* Sn2Ge3Se6 (C2): PET-MAD-S 1.6 (machine-learned potential) lowest q = 0 optical phonon frequency ν_opt (minus sign if imaginary) -69.06 cm-1
* SrV(AsO4)2 (C2/m, #12): r²SCAN+U electron effective mass 8.30 m0
* NdS (100) on Cu2CdSnTe4 (001): r²SCAN+rVV10 (remark: this method failed a lab check: work of separation) work per unit area to separate the interface into two free surfaces 1.12 J m⁻²
* TiNi7Sb2As2 (I4/mmm, #139): DFT-r2SCAN real relative permittivity (n² − k²) at 633 nm -9.4, dielectric loss factor ε″ at 633 nm wavelength 23